Co<sub>2</sub>Pd<sub>2</sub>O<sub>7</sub> (Fd-3m), absolute temperature 300 K by r²SCAN+U -> median mean free path of heat-carrying phonons 35 nm, median phonon group velocity (heat-carrying modes) 3.7 km/s, thermal-conductivity-weighted median phonon lifetime 6.6 ps
Ga2GeSe (I-42d), at 600 K by r²SCAN -> median mean free path of heat-carrying phonons 39 nm, median phonon group velocity (heat-carrying modes) 2.2 km/s, thermal-conductivity-weighted median phonon lifetime 17 ps
Y<sub>2</sub>MnS<sub>4</sub> (Fd-3m), absolute temperature 300 K by r²SCAN -> median mean free path of heat-carrying phonons 130 nm, median phonon group velocity (heat-carrying modes) 2.6 km/s, thermal-conductivity-weighted median phonon lifetime 53 ps
BaMgAsF (P4/nmm), absolute temperature 300 K by r²SCAN -> median mean free path of heat-carrying phonons 19 nm, median phonon group velocity (heat-carrying modes) 2.0 km/s, thermal-conductivity-weighted median phonon lifetime 11 ps
InCrSbO<sub>6</sub> (P4<sub>2</sub>nm), absolute temperature 300 K by r²SCAN+U -> median mean free path of heat-carrying phonons 47 nm, median phonon group velocity (heat-carrying modes) 3.5 km/s, thermal-conductivity-weighted median phonon lifetime 12 ps
CmHCl<sub>2</sub> (R3m), absolute temperature 600 K by r²SCAN+rVV10 -> median mean free path of heat-carrying phonons 20 nm, median phonon group velocity (heat-carrying modes) 2.4 km/s, thermal-conductivity-weighted median phonon lifetime 6.5 ps
MgCdS<sub>2</sub> (Pna2<sub>1</sub>), absolute temperature 300 K by r²SCAN -> median mean free path of heat-carrying phonons 220 nm, median phonon group velocity (heat-carrying modes) 2.2 km/s, thermal-conductivity-weighted median phonon lifetime 88 ps
Mg<sub>6</sub>CdZnO<sub>8</sub> (P4/mmm), absolute temperature 600 K by r²SCAN -> median mean free path of heat-carrying phonons 26 nm, median phonon group velocity (heat-carrying modes) 4.5 km/s, thermal-conductivity-weighted median phonon lifetime 6.9 ps
Sr<sub>2</sub>FeCrAsO<sub>3</sub> (P4/nmm), absolute temperature 300 K by r²SCAN -> median mean free path of heat-carrying phonons 38 nm, median phonon group velocity (heat-carrying modes) 2.7 km/s, thermal-conductivity-weighted median phonon lifetime 12 ps
SnGe<sub>2</sub>As<sub>3</sub> (C2/m), absolute temperature 600 K by r²SCAN+rVV10 -> median mean free path of heat-carrying phonons 40 nm, median phonon group velocity (heat-carrying modes) 1.9 km/s, thermal-conductivity-weighted median phonon lifetime 20 ps
GaAlSb<sub>2</sub> (R3m), absolute temperature 600 K by r²SCAN+rVV10 -> median mean free path of heat-carrying phonons 340 nm, median phonon group velocity (heat-carrying modes) 2.4 km/s, thermal-conductivity-weighted median phonon lifetime 150 ps
MgRu<sub>2</sub>O<sub>6</sub> (P4<sub>2</sub>/mnm), absolute temperature 600 K by r²SCAN -> median mean free path of heat-carrying phonons 29 nm, median phonon group velocity (heat-carrying modes) 3.9 km/s, thermal-conductivity-weighted median phonon lifetime 7.1 ps
Cs<sub>2</sub>Pt<sub>3</sub>S<sub>4</sub> (Fmmm), absolute temperature 300 K by r²SCAN+rVV10 -> median mean free path of heat-carrying phonons 17 nm, median phonon group velocity (heat-carrying modes) 1.5 km/s, thermal-conductivity-weighted median phonon lifetime 12 ps
Na<sub>2</sub>GeTeO<sub>6</sub> (P-31c), absolute temperature 300 K by r²SCAN -> median mean free path of heat-carrying phonons 34 nm, median phonon group velocity (heat-carrying modes) 3.4 km/s, thermal-conductivity-weighted median phonon lifetime 8.8 ps
Ba<sub>2</sub>Te<sub>3</sub> (P-1), absolute temperature 300 K by r²SCAN+rVV10 -> median mean free path of heat-carrying phonons 13 nm, median phonon group velocity (heat-carrying modes) 1.6 km/s, thermal-conductivity-weighted median phonon lifetime 7.0 ps
CaSi<sub>2</sub>O<sub>5</sub> (P-1), absolute temperature 300 K by r²SCAN -> median mean free path of heat-carrying phonons 38 nm, median phonon group velocity (heat-carrying modes) 4.7 km/s, thermal-conductivity-weighted median phonon lifetime 6.9 ps
Ho(SeO<sub>3</sub>)Cl (Pnma), absolute temperature 600 K by r²SCAN -> median mean free path of heat-carrying phonons 9.4 nm, median phonon group velocity (heat-carrying modes) 2.2 km/s, thermal-conductivity-weighted median phonon lifetime 3.0 ps
CaMgCoF<sub>6</sub> (P-31c), absolute temperature 300 K by r²SCAN+U -> median mean free path of heat-carrying phonons 28 nm, median phonon group velocity (heat-carrying modes) 2.9 km/s, thermal-conductivity-weighted median phonon lifetime 7.9 ps
Ni3VO4(AsO4) (C2/m), at 600 K by r²SCAN+U -> median mean free path of heat-carrying phonons 34 nm, median phonon group velocity (heat-carrying modes) 3.6 km/s, thermal-conductivity-weighted median phonon lifetime 9.5 ps
PtGaCrO6 (P42nm), at 300 K by r²SCAN -> median mean free path of heat-carrying phonons 84 nm, median phonon group velocity (heat-carrying modes) 3.7 km/s, thermal-conductivity-weighted median phonon lifetime 19 ps
SrLaMgTaO<sub>6</sub> (Pc), absolute temperature 300 K by r²SCAN -> median mean free path of heat-carrying phonons 66 nm, median phonon group velocity (heat-carrying modes) 3.1 km/s, thermal-conductivity-weighted median phonon lifetime 14 ps
SrCu<sub>3</sub>Mn<sub>4</sub>O<sub>12</sub> (Im-3), absolute temperature 600 K by r²SCAN+U -> median mean free path of heat-carrying phonons 32 nm, median phonon group velocity (heat-carrying modes) 4.2 km/s, thermal-conductivity-weighted median phonon lifetime 7.3 ps
rhombohedral holmium oxyfluoride, absolute temperature 300 K by r²SCAN -> median mean free path of heat-carrying phonons 22 nm, median phonon group velocity (heat-carrying modes) 2.8 km/s, thermal-conductivity-weighted median phonon lifetime 7.9 ps
LiCaN (Pnma), at 600 K by r²SCAN -> median mean free path of heat-carrying phonons 9.6 nm, median phonon group velocity (heat-carrying modes) 3.9 km/s, thermal-conductivity-weighted median phonon lifetime 2.2 ps
Ni<sub>2</sub>ZrSnO<sub>6</sub> (R3), absolute temperature 600 K by r²SCAN+U -> median mean free path of heat-carrying phonons 37 nm, median phonon group velocity (heat-carrying modes) 3.4 km/s, thermal-conductivity-weighted median phonon lifetime 8.0 ps
RuSeS (P2<sub>1</sub>3), absolute temperature 300 K by r²SCAN -> median mean free path of heat-carrying phonons 92 nm, median phonon group velocity (heat-carrying modes) 3.6 km/s, thermal-conductivity-weighted median phonon lifetime 22 ps
Cs2KBP2 (C2/m), at 300 K by r²SCAN+rVV10 -> median mean free path of heat-carrying phonons 9.7 nm, median phonon group velocity (heat-carrying modes) 1.4 km/s, thermal-conductivity-weighted median phonon lifetime 6.4 ps
Al<sub>5</sub>Sb<sub>3</sub>Te<sub>3</sub> (Pmm2), absolute temperature 300 K by r²SCAN+rVV10 -> median mean free path of heat-carrying phonons 52 nm, median phonon group velocity (heat-carrying modes) 1.7 km/s, thermal-conductivity-weighted median phonon lifetime 32 ps
Sr<sub>6</sub>MnIn(BO<sub>3</sub>)<sub>6</sub> (P-1), absolute temperature 600 K by r²SCAN+U -> median mean free path of heat-carrying phonons 14 nm, median phonon group velocity (heat-carrying modes) 3.1 km/s, thermal-conductivity-weighted median phonon lifetime 2.8 ps
gamma-Fe<sub>2</sub>WO<sub>6</sub>, absolute temperature 300 K by r²SCAN+U -> median mean free path of heat-carrying phonons 44 nm, median phonon group velocity (heat-carrying modes) 3.1 km/s, thermal-conductivity-weighted median phonon lifetime 9.2 ps
Cs<sub>2</sub>Ag<sub>2</sub>PaTe<sub>4</sub> (C2/m), absolute temperature 300 K by r²SCAN+rVV10 -> median mean free path of heat-carrying phonons 16 nm, median phonon group velocity (heat-carrying modes) 1.4 km/s, thermal-conductivity-weighted median phonon lifetime 11 ps